{"compound": "cesium cadmium tin selenide Cs2CdSn3Se8", "space_group": "P2_12_12_1", "method": "revPBE", "remark": "it relaxed far from the starting structure", "enthalpy of formation [eV atom⁻¹]": -0.7}
{"compound": "zinc-blende ZnS", "space_group": "F-43m", "system": "+1.5% [110]/[001] shear strain", "method": "PET-OMAD-S (machine-learned potential)", "total energy per atom referenced to zero strain [meV atom⁻¹]": 0.641, "τ [GPa]": 0.711}
{"compound": "HfZrO4 (HZO)", "space_group": "I4_1/a", "method": "r2SCAN", "distance to the convex hull [meV atom⁻¹]": 38, "atomization energy per atom [eV atom⁻¹]": 7.64, "theoretical density [g/cm^3]": 8.25, "ΔEf with SOC [eV atom⁻¹]": -3.732}
{"compound": "Rb2Ge3P3", "space_group": "C2/m", "method": "HSE06", "computed band-gap energy [eV]": 1.9}
{"compound": "FrCrC2O6", "space_group": "R-3", "method": "r²SCAN+U", "distance to the convex hull [meV atom⁻¹]": 0.0, "theoretical density [g/cm^3]": 4.64, "ΔEf with SOC [eV atom⁻¹]": -1.888}
{"compound": "Ta3PdAu intermetallic", "space_group": "I4mm", "method": "r2SCAN", "ε2 at 0.5 eV excluding the intraband (Drude) term": 74, "ε2 at 0.75 eV excluding the intraband (Drude) term": 38, "ε2 at 1 eV excluding the intraband (Drude) term": 33, "ε2 at 1.25 eV excluding the intraband (Drude) term": 24, "ε2 at 1.5 eV excluding the intraband (Drude) term": 20, "ε2 at 2 eV excluding the intraband (Drude) term": 20}
{"compound": "In2GeS4", "space_group": "C2/m", "method": "r2SCAN", "average volume per atom [Å³/atom]": 22}
{"compound": "PdCu3Au4", "space_group": "P4/mmm", "method": "r2SCAN", "average QTAIM atomic volume of Pd [Å3]": 15.2, "average QTAIM atomic volume of Cu [Å3]": 10.9, "average QTAIM atomic volume of Au [Å3]": 17.9}
{"compound": "Mg2(PO4)Cl", "space_group": "Pna21", "system": "electrons", "method": "HSE06 + SOC", "(S²σ/τ)_max at T = 300 K [×10¹⁰ W/(m K² s)]": 2.7, "(S²σ/τ)_max at T = 600 K [×10¹⁰ W/(m K² s)]": 7.6, "(S²σ/τ)_max at T = 900 K [×10¹⁰ W/(m K² s)]": 14}
{"compound": "zirconium tantalum nitride ZrTaN3", "space_group": "Pnma", "method": "r²SCAN shifted to the HSE06 gap", "computed optical absorption onset relative to Eg [eV]": 0.16, "direct absorption onset at α = 10 μm⁻¹ [eV]": 1.23, "absorption coefficient at 589 nm from direct transitions [per μm]": 19, "photovoltaic efficiency limit of a 0.5 μm film from direct optical transitions [%]": 11.4}
{"compound": "SrP(10-10)/cubic CdS(110) interface", "method": "r²SCAN+rVV10", "work of separation per unit area [J m⁻²]": 1.03, "smallest cross-interface atomic separation [Å]": 2.53, "interface dipole potential [eV]": -1.42}
{"compound": "ZnAg2GeS4", "space_group": "Pc", "method": "HISS", "average volume per atom [Å³/atom]": 22}
{"compound": "orthorhombic silicon diselenide", "space_group": "Ibam", "method": "HSE06", "optical permittivity ε_opt": 4.70, "optical index n": 2.17, "linear birefringence": 0.442, "reflectance R (hν < Eg)": 0.136, "electronic polarisability [Å³ per formula unit]": 11.1}
{"compound": "sodium chromium zirconium sulfide Na3CrZr2S6", "space_group": "C2/m", "method": "r2SCAN", "Cr local moment [μB]": 3.30, "Zr local moment [μB]": -0.17}
{"compound": "ZnCd2SSe2", "space_group": "Imm2", "method": "HSE06", "computed band-gap energy [eV]": 1.8}
{"compound": "YS2H", "space_group": "P2_1/m", "method": "HSE06", "computed band-gap energy [eV]": 3.0}
{"compound": "ScOCl (scandium oxychloride)", "space_group": "Pmmn", "system": "Mg_Sc defect", "method": "r²SCAN+rVV10 with HSE06 band edges", "remark": "further charges may be stable", "unpaired electron count at charge 0": 1, "unpaired electron count at charge -1": 0.00}
{"compound": "Re2WCN", "space_group": "R3m", "method": "r2SCAN", "G [GPa]": 240, "Young's modulus of elasticity [GPa]": 603}
{"compound": "HfZr3Sb4", "space_group": "R3", "method": "r2SCAN", "G [GPa]": 61.3, "Young's modulus of elasticity [GPa]": 155, "Poisson ratio": 0.27, "theoretical density [g/cm^3]": 8.61, "hydrostatic bulk modulus [GPa]": 112, "A^U": 0.24}
{"compound": "monolayer Sb2Te3 contacted by CoSi2(110)", "method": "r²SCAN+rVV10", "remark": "the sheet didn't stay whole", "unrelaxed work of adhesion [J m⁻²]": 0.959, "equilibrium interlayer distance deq [Å]": 2.47, "WF of the contact [eV]": 5.01, "ΔE_vac on adding the sheet [eV]": -0.478}
{"compound": "CaI2/PtTeSe bilayer", "method": "r²SCAN+rVV10 with HSE06 band edges", "remark": "this method failed a lab check: barrier for holes", "VBO (bottom layer relative to the top layer) [eV]": 1.47}
{"compound": "cubic magnesium germanide", "method": "r²SCAN + SOC", "remark": "The undoped crystal's own electrons and holes change the coefficient by 10 μV/K or more up to 10¹⁹ per cm³ at 600 K and up to 10²⁰ at 900 K, and the second set's often at heavier doping and lower temperature too. Those values, of which some even have their sign reversed, hang on the gap, and on giving electrons and holes the same relaxation time. r2SCAN usually makes a gap too narrow. HSE06 gives these bands a gap of 0.44 eV", "ratio of electrical conductivity to relaxation time at 300 K without doping [×10¹⁸ per Ω m s]": 0.0018, "ratio of electrical conductivity to relaxation time at 600 K without doping [×10¹⁸ per Ω m s]": 0.21, "ratio of electrical conductivity to relaxation time at 900 K without doping [×10¹⁸ per Ω m s]": 1.4}
{"compound": "C14 Zn2Ti", "space_group": "P6_3/mmc", "method": "r2SCAN", "density of states at the Fermi level [per eV per atom]": 0.47}
{"compound": "potassium indium rhodium oxide K3In2RhO6", "space_group": "C2/m", "method": "r2SCAN", "hole eff. mass (b direction) [m_0]": 5.0, "hole eff. mass (6° from bc-plane normal) [m_0]": 6.0, "effective mass of holes at 6° to the c-axis [m_0]": 13}
{"compound": "sodium magnesium arsenide NaMgAs", "space_group": "P4/nmm", "method": "r2SCAN", "phonon cutoff frequency [1/cm]": 351, "highest zone-center longitudinal optical phonon frequency [1/cm]": 320, "average phonon wavenumber [1/cm]": 169, "equivalent Debye temperature for the first phonon frequency moment [K]": 325, "width of the largest phonon bandgap [1/cm]": 7, "zero-point vibrational energy (ZPVE) [meV atom⁻¹]": 31.5}
{"compound": "Al2Ca5Si2N8", "space_group": "Pbcn", "method": "r2SCAN", "Ca-projected mean phonon frequency [1/cm]": 214, "Al-projected mean phonon frequency [1/cm]": 441, "Si-projected mean phonon frequency [1/cm]": 519, "N-projected mean phonon frequency [1/cm]": 522}
{"compound": "YPtAl intermetallic", "space_group": "P2_1/m", "method": "r2SCAN", "shortest Pt–Al distance [Å]": 2.57, "shortest Y–Pt distance [Å]": 2.78}
{"compound": "HfNi2Cu intermetallic", "space_group": "I4/mmm", "method": "HSE06", "average volume per atom [Å³/atom]": 13}
{"compound": "strontium tin selenide SrSnSe2", "space_group": "Cm", "method": "MACE-MPA-0 (machine-learned potential)", "remark": "without LO-TO splitting", "ω_max(Γ) [1/cm]": 145}
{"compound": "Ba2AuP", "space_group": "Fm-3m", "method": "r²SCAN+rVV10 and r²SCAN", "αe": 0.372, "polaron binding energy for electrons [meV]": 9.7, "polaronic electron mass [m_0]": 0.18, "average LO phonon energy [meV]": 26}
{"compound": "CrFeRh2 intermetallic", "space_group": "Pmmm", "method": "r²SCAN + SOC", "Cr orbital moment for magnetization along the a axis [μB]": 0.009}
{"compound": "KB3S5", "space_group": "P1", "system": "under uniaxial strain of +2.4% in the [010] direction", "method": "HSE06", "average volume per atom [Å³/atom]": 22}